With r²SCAN, we obtain for Fr2NbSeI5 in I4mm a cell volume V of 795.8 Å³ and a number of atoms in the cell of 18. Calculations on Ca3MgO in Pm-3m with BLYP yield a cell volume V of 125.3 Å³ and a number of formula units Z of 1. Calculations on CdGa2PbAs4 in I-42m with PBE0-1/3 yield a cell volume V (16 atoms) of 411.7 Å³ and a volume per atom of 25.73 Å³. With r²SCAN, we obtain for Cd2PCl2 in P2_1/c a cell volume V (20 atoms) of 486.6 Å³. Calculations on GdPt2Ga5 in Immm with r²SCAN yield a cell volume V of 287.0 Å³ and a number of formula units Z of 2. With r²SCAN, we obtain for Ti2Nb4C3 in P-3m1 a cell volume V of 123.8 Å³ and a number of formula units Z of 1. With r²SCAN, we obtain for SrZnF4 in Cmc2_1 a cell volume V of 328.1 Å³ and a number of atoms in the cell of 24. Calculations on Zr2V3Ir in R-3m with HSEsol yield a cell volume V (hexagonal axes) of 287.3 Å³ and a number of atoms in the cell of 18.